formula, space group, system, theory, result
Ba2MnPd4As3, "P-4m2, #115", -, DFT (r2SCAN), N(EF) 0.50 per eV per atom
CsMgTiBr6, "C2, #5", -, r²SCAN+U+rVV10, hole effective mass along a 2.9 m₀; hole effective mass along the c axis 40 m₀
chalcopyrite MgGeP2, -, +3% biaxial strain parallel to (001), DFT (PBEsol), conduction-band effective mass 0.37 m₀
TlBiVI6, "P312, #149", -, r²SCAN+U+rVV10, conduction-band effective mass 0.83 m₀
SiH, P-3m1, -, r²SCAN+rVV10, exfoliation energy per unit area 8.8 meV Å⁻²; exfoliation energy per atom 28 meV per atom; monolayer ionization energy 5.28 eV; 1L electron affinity 2.85 eV
SrHf2O5, "Fddd, #70", -, DFT (r2SCAN), density 7.96 g cm⁻³; formation energy with respect to competing phases 21 meV per atom; cohesive energy of the solid 7.28 eV/atom
LaOI, "P4/nmm, #129", temp. 300 K, r²SCAN+rVV10, size of cubic forces relative to harmonic forces in per cent for classical thermal motion 15; percentage of the inverse lifetime of heat-carrying phonons due to four-phonon collisions 10; 100 × κC/(κP + κC) 1
Tl3NbS4, "I-43m, #217", negative charge carriers (e⁻), HSE06 + SOC, thermoelectric power at 900 K and a carrier density of 1e+18 cm⁻³ -673 μV/K; thermoelectric power at 900 K and a carrier density of 1e+19 cm⁻³ -475 μV/K; thermoelectric power at 900 K and a carrier density of 1e+20 cm⁻³ -286 μV/K; thermoelectric power at 900 K and a carrier density of 1e+21 cm⁻³ -143 μV/K